DFT results

DFT (PBEsol) run on Li₂MnBr₂Cl₂ (space group Cmmm, #65), m/n superlattice, m = 1, n = 1 finished: Voigt–Reuss–Hill shear modulus = 14.92 GPa, Hill-averaged Young's modulus = 37.10 GPa, highest zone-center phonon frequency of the computed cell = 334.4 1/cm, largest on-site spin moment = 4.411 μ_B, magnetocrystalline anisotropy per atom (positive favours an easy axis over an easy plane) = -0.070 meV per atom, magnetocrystalline anisotropy constant K (K > 0 for an easy axis) = -0.535 MJ/m³
HSE06 hybrid DFT run on hydrogen interstitial at the interface between In₀.₅Ga₀.₅P and the GaAs(001) substrate, 1.56 x 10^14 cm^-2 finished: energy difference, bulk interstitial in GaAs minus principal interface site = 0.20 eV, energy of an interstitial at the interface relative to the main interface site = 0.00 eV, energy difference, bulk interstitial in In₀.₅Ga₀.₅P minus principal interface site = -0.09 eV
r2SCAN meta-GGA run on MgZn₂TeO₆ (space group C2/c, #15), for T = 300 K finished: cutoff frequency for 50% of the phonon heat transport = 49 1/cm, cutoff frequency for 90% of the phonon heat transport = 146 1/cm
HSE06 hybrid DFT run on BaCa₆O(AsO₄)₄ (space group R3̄m, #166) finished: theoretical smallest direct gap = 4.54 eV, bandgap calculated with spin–orbit coupling (SOC) = 4.53 eV